Computed values

With PBEsol, we obtain for monoclinic TiFeNaS4 (Cm, no. 8) (under 2.5 GPa pressure) a lowest q = 0 optical phonon frequency ν_opt (minus sign if imaginary) of 93.99 cm^-1.